DFT results

compound, space group, theory, result
Sc3Cu4Ge2Si2, Immm, r2SCAN meta-GGA, resistivity ρa at room temperature 12 micro-ohm cm; b-axis resistivity at room temperature 15 micro-ohm cm; c-axis resistivity at room temperature 28 micro-ohm cm
AgZn2PuO6, P1, r2SCAN+U, computed E_gap 0.67 eV